DFT (r2SCAN) run on Ti5RhSb2 (I4/mcm), (101) surface, ending in half a plane of TiRh over Ti finished: surface energy σ = 1.6 J m-2
PBEsol+SOC run on Co2IrAl3 (P4/mmm) finished: net magnetic moment μ = 0.1 μB per atom
DFT (r2SCAN) run on Ca2TiIrO6 (P2_1/c, #14) finished: magnetization = 0.10 T, Fermi-level spin polarization = -100 %
DFT (r2SCAN) run on La2RhIrIn4 (Amm2, #38) finished: La 5d orbital occupancy per atom = 2.1, occupied La 5d band center relative to the Fermi level = -2.81 eV, La 4f orbital occupancy per atom = 0.2, occupied La 4f band center relative to the Fermi level = -1.84 eV, Rh 4d orbital occupancy per atom = 8.4, occupied Rh 4d band center relative to the Fermi level = -2.48 eV